Calculated properties

- Cd4ZnGa in P4/mmm, tetragonal: HSE volume of the conventional unit cell 123.9 Å³, number of atoms in the cell 6
- strontium dicarbide-I: GGA-PBEsol volume of the conventional unit cell (6 atoms) 112.0 Å³
- copper niobate in P-1, triclinic: r²SCAN volume of the conventional unit cell 111.7 Å³, number of formula units Z 1, volume per atom 12.41 Å³
- HfCrC in P4/nmm, tetragonal: r²SCAN volume of the conventional unit cell (Z = 2) 78.24 Å³, volume per atom 13.04 Å³
- chalcopyrite MgSnAs2: GGA-PBEsol volume of the conventional unit cell 441.0 Å³, number of formula units Z 4
- TiNbRu2 in P4/mmm, tetragonal: MACE-MPA-0 (machine-learned potential) volume of the conventional unit cell (Z = 1) 61.07 Å³
- Sr2CaBiP in P4/mmm, tetragonal: r2SCAN+rVV10 volume of the conventional unit cell (5 atoms) 177.4 Å³, volume per atom 35.48 Å³
- barium digermanide in P6/mmm, hexagonal: PBEsol+SOC volume of the conventional unit cell (3 atoms) 82.10 Å³
- YTeF in P63mc, hexagonal: r²SCAN volume of the conventional unit cell 145.2 Å³, number of formula units Z 2
- La8AsP3Sb4 in I4/mmm, tetragonal: r²SCAN volume of the conventional unit cell 1024 Å³, number of formula units Z 2
- rock-salt CaSe in Fm-3m: r2SCAN+rVV10 volume of the conventional unit cell 206.2 Å³, number of formula units Z 4, volume per atom 25.78 Å³
- MgLa3O in Pm-3m, cubic: vdW-DF2 volume of the conventional unit cell (5 atoms) 143.9 Å³, volume per atom 28.78 Å³
- pyrochlore cadmium pyrotantalate: PET-OMat-S+D3(BJ) (machine-learned potential) volume of the conventional unit cell (Z = 8) 1143 Å³
- strontium orthosilicate in Fddd, orthorhombic: HSE volume of the conventional unit cell (56 atoms) 847.1 Å³
- chromous chloride in Pnnm, orthorhombic: AM05 volume of the conventional unit cell 146.5 Å³, number of formula units Z 2
- Cu2Mg3Si4O14 in C2/c: r²SCAN volume of the conventional unit cell 1039 Å³, number of formula units Z 4
- Fe7Si2O12 in C2/c, monoclinic: r2SCAN+U volume of the conventional unit cell 862.7 Å³, number of formula units Z 4
- Cd2STe in P3m1, trigonal: GGA-PBEsol volume of the conventional unit cell 116.1 Å³, number of formula units Z 1
- Na4Y3NpSe8 in R-3m, rhombohedral: r2SCAN+rVV10 volume of the conventional unit cell (hexagonal axes, Z = 3) 1226 Å³, volume per atom 25.54 Å³
- Mn5Fe2S8 in Amm2: r2SCAN+rVV10 volume of the conventional unit cell 625.8 Å³, number of formula units Z 2
- ZrMnP in Pnma, orthorhombic: r²SCAN volume of the conventional unit cell 177.7 Å³, number of atoms in the cell 12
- MgY2ZrN4 in I-42m, tetragonal: mBEEF volume of the conventional unit cell (Z = 2) 259.1 Å³, volume per atom 16.19 Å³
- MgAu2F8 in C2/m, monoclinic: optB88-vdW volume of the conventional unit cell (Z = 2) 304.6 Å³, volume per atom 13.84 Å³
- AgPtCu2 in P2/c: PET-MAD-S 1.6 (machine-learned potential) volume of the conventional unit cell (Z = 2) 113.0 Å³
- wolframite-type iron(II) molybdate in P2/c, monoclinic: CHGNet 0.3.0 (machine-learned potential) volume of the conventional unit cell 133.9 Å³, number of atoms in the cell 12, volume per atom 11.16 Å³
- calcium bromide in Fm-3m, cubic: r2SCAN+D3(BJ)-ATM volume of the conventional unit cell (Z = 4) 356.6 Å³
- dititanium carbide in Fd-3m, cubic: PET-MAD-S 1.6 (machine-learned potential) volume of the conventional unit cell (Z = 16) 637.8 Å³
- Hf3GeN in Cmcm, orthorhombic: r²SCAN volume of the conventional unit cell 320.4 Å³, number of atoms in the cell 20
- rock-salt zirconium mononitride: HSE volume of the conventional unit cell (Z = 4) 94.91 Å³
- GaIn2B3Sb6 in P3m1: PET-MAD-S 1.6 (machine-learned potential) volume of the conventional unit cell (12 atoms) 296.1 Å³
- yttrium molybdate in C2/c, monoclinic: r2SCAN+U volume of the conventional unit cell 910.5 Å³, number of atoms in the cell 68
- LuAgSn in P-62m, hexagonal: r²SCAN volume of the conventional unit cell (Z = 3) 202.7 Å³